DFT results

At the DFT-LDA level, Ti2MoNi in #225 (remark: doubtful: it includes the strain energy of another functional's geometry) shows an E_form of -0.3 eV/atom. At the r2SCAN meta-GGA level, MnFeCo2 in #123 shows an E_form of -0.2 eV/atom. At the r2SCAN meta-GGA level, Ni15CuGe4 in #123 shows an E_form of -0.2 eV/atom. At the r2SCAN meta-GGA level, YSi2Ge2 in #164 shows an E_form of -0.1 eV/atom. According to HSE06 hybrid DFT, Y2Pt2Sn in P4/mbm (remark: doubtful: it includes the strain energy of another functional's geometry) has an E_form of -1.3 eV/atom. At the r2SCAN meta-GGA level, Na2US3 in #12 shows an E_form of -1.7 eV/atom. At the r²SCAN+rVV10 level, MnThTe3 in #63 shows an E_form of -1.1 eV/atom. According to r2SCAN meta-GGA, Ag3SiF7 in #8 has an E_form of -2.2 eV/atom.